Simulation summary

r²SCAN+SOC run on LaY2ScSe6 (space group R3), holes finished: Seebeck coefficient at 600 K (doping 1e+18 per cm³) = 634 μV/K, Seebeck coefficient at 600 K (doping 1e+19 per cm³) = 438 μV/K, Seebeck coefficient at 600 K (doping 1e+20 per cm³) = 256 μV/K, Seebeck coefficient at 600 K (doping 1e+21 per cm³) = 119 μV/K